Calculated properties

According to r2SCAN+rVV10, against HSE06's band edges, C on S's site in Cd5SeS4 (R3m) has a defect's acceptor level, above the valence-band top of 0.78 eV and a defect's deepest level, from the nearer band edge of 0.78 eV.

According to r2SCAN+rVV10 shifted to the HSE06 gap, Sb2Se2Te (R-3m) has a calculated onset above band gap of 0.10 eV, an onset of direct absorption at 10 per μm of 1.17 eV, a direct absorption at 589 nm of 78 per μm and an efficiency of an ideal solar cell 0.5 μm thick by direct absorption of 22.2 %.

According to r2SCAN, EuH3Li (Pm-3m) (remark: without LO-TO splitting) has a highest zone-center phonon of 1155 cm-1.

According to r2SCAN+rVV10, Au2BrI6 (P-1) has a states at Fermi level with spin-orbit coupling of 0.44 per eV per atom.

According to r2SCAN, LiNpS3Tl (Cmcm) has a mean Bader basin volume (Li) of 3.4 Å³, a mean Bader basin volume (Tl) of 31.3 Å³, a mean Bader basin volume (Np) of 19.3 Å³ and a mean Bader basin volume (S) of 31.1 Å³.

At the r2SCAN level, As2BIn4P3 (Imm2) shows a density of 5.067 g/cm³, a mean distance to the nearest neighbour of 2.361 Å, a lattice constant a of 4.017 Å, a lattice constant b of 20.38 Å, a lattice constant c of 5.708 Å and a mean distance from the B site to its 4 nearest neighbours of 2.133 Å.

At the r2SCAN level, BBaPRu2 (I4mm) shows a quadrupole coupling size (Ru) of 138 MHz, a highest NQR line (Ru) of 41.0 MHz, a field gradient Vzz (B) of 1.86 ×10²¹ V/m², a field gradient's asymmetry (B) of 0.00, a quadrupole coupling size (B) of 1.83 MHz and a highest NQR line (B) of 0.914 MHz.

At the r2SCAN level, GeO6PdRu (P42nm) shows a distance to the next valence band of its spin of 0.03 eV.